| Formula | Symmetry | Theory | V_zz at the Ba nucleus [×10²¹ V/m²] | EFG asymmetry parameter η at the Ba site | abs(C_Q) for Ba [MHz] | Highest-frequency Ba NQR line [MHz] | V_zz at the Y nucleus [×10²¹ V/m²] | EFG asymmetry parameter η at the Y site |
|---|---|---|---|---|---|---|---|---|
| Ba₂YB₁₈ | P4/mmm, no. 123 | r2SCAN | 0.11 | 0.00 | 0.601 | 0.300 | -0.40 | 0.00 |